DFT results

At the LDA level, triclinic MgCd2S2Se (P1) shows a unit cell volume of 232.2 Å³ and a number of atoms in the cell of 12.

At the r2SCANh level, tetragonal Li3Ta3OSeSF12 (P4/n) shows a unit cell volume of 673.7 Å³, a number of formula units Z of 2 and a volume per atom of 16.04 Å³.